{"formula": "YCrTeO6", "sg": "P-31c", "xc": "r2SCAN+U", "⟨V_Bader⟩(Y) [Å^3]": 12.8, "⟨V_Bader⟩(Cr) [Å^3]": 7.7, "⟨V_Bader⟩(Te) [Å^3]": 8.4, "⟨V_Bader⟩(O) [Å^3]": 13.6}
{"formula": "Cs2OsO2F4", "sg": "C2/m", "case": "+1.2% uniaxial strain along [001]", "xc": "SevenNet-l3i5 (machine-learned potential)", "cell volume per atom [Å3/atom]": 20.2}